At the DFT-r2SCAN level, KLi3Pa4O12 (Im-3) shows an average Bader volume per K atom of 16.2 Å^3, an average Bader volume per Li atom of 3.7 Å^3, an average Bader volume per Pa atom of 15.7 Å^3 and an average Bader volume per O atom of 15.5 Å^3.
At the DFT-r2SCAN level, K2ZrSi2O7 (P21/c) shows a K 3p orbital occupancy per atom of 6.0, an occupied K 3p band centre relative to the VBM of -11.59 eV, a Zr 4d orbital occupancy per atom of 1.8, an occupied Zr 4d band centre relative to the VBM of -3.28 eV, a Si 3p orbital occupancy per atom of 0.9 and an occupied Si 3p band centre relative to the VBM of -3.94 eV.
At the r²SCAN+U+rVV10 level, trigonal Rb3CaMn2Cl9 (P-3m1, trigonal) shows an energy above the convex hull of 7 meV per atom and a ρ of 2.98 g/cc.
According to r²SCAN and r²SCAN+rVV10, orthorhombic BaCa2ZnSe4 (Cmcm, orthorhombic) (remark: has imaginary modes) has an ε∞ of 5.40, an optical refractive index of 2.32, a double refraction of 0.045, a sub-bandgap reflectance of 0.159, an electronic polarizability volume of 30.6 Å³ per formula unit and a wavenumber of the highest-lying longitudinal polar phonon of 264 cm^-1.
According to DFT-r2SCAN, a neutral Hf vacancy in HfTiO4 (P-1) (Hf-rich) has an unrelaxed defect formation energy of 19.04 eV and a Δμ_tot of 2 μB.
According to MS-B86bl, the neutral V_S defect (next to 1 Fe and 3 Ni) in tetragonal FeCoNi4S8 (I-4m2, tetragonal) (pure-element reservoirs, 28-atom supercell) (remark: doubtful: it includes the strain energy of another functional's geometry) has a defect formation enthalpy ΔHf of 1.1 eV.
According to DFT-r2SCAN, monoclinic La2PdAu (P2_1/m, monoclinic) has a calculated energy gap including spin-orbit interaction of 0.00 eV.
At the rVV10 level, NOCl (Pnma) (at 2 GPa) shows a calculated minimum vertical band gap of 1.460 eV.
At the DFT-r2SCAN level, trigonal Al2WO6 (P-31m, trigonal) shows a bandgap pressure coefficient αP of 10.0 meV/GPa, a calculated volumetric deformation potential of the energy gap of -2.71 eV, a calculated aV (lowest direct gap) of -3.27 eV and a hydrostatic bulk modulus of 270 GPa.
At the DFT-r2SCAN level, Ca2N on CdTe(001) shows a specific interface energy γi of -1.31 J m⁻².
According to r²SCAN+U, Sr3CoNb2O9 (C2/m) has an energy above the convex hull of 0.0 meV per atom and a ρ of 5.58 g/cc.
At the DFT-r2SCAN level, monoclinic ZrMoO5 (C2/c, monoclinic) shows an elastic modulus c11 of 168 GPa, an elastic modulus c12 of 21.6 GPa, an elastic modulus c13 of 69.5 GPa, an elastic modulus c22 of 17.7 GPa, an elastic modulus c23 of 3.9 GPa and an elastic modulus c33 of 155 GPa.
At the DFT-r2SCAN level, hexagonal Ho3Co11B4 (P6/mmm, hexagonal) shows a zz component of the B electric-field-gradient tensor in its principal axis system of -0.28 ×10²¹ V/m², an EFG asymmetry (B) of 0.00, a B NQCC (absolute value) of 0.274 MHz and a max. NQR freq. (B) of 0.137 MHz.
According to DFT-r2SCAN, orthorhombic ZrIrZn (Cmcm, orthorhombic) has an absorption cross section per unit volume of a small sphere in water from 400 to 700 nm of 14 μm²/μm³ and an absorption cross section per unit volume of a small sphere in water from 700 to 1350 nm of 6.7 μm²/μm³.
At the DFT-HSE06 level, rhombohedral MnV2Se4S2 (R3m, rhombohedral) shows a calculated energy gap of 0.0 eV.
At the r²SCAN+rVV10 level, tetragonal Cs2RhBr2F4 (I4/mmm, tetragonal) shows a calculated energy gap of 0.3 eV.